We ran PBEsol on Sr2AuP (No. 160) and found that its unit cell volume (hexagonal axes, 12 atoms) is 365.0 Å³. We ran HSE06+D3 on Cs3BeHBr4 (C2/m) and found that its unit cell volume (Z = 4) is 1230 Å³.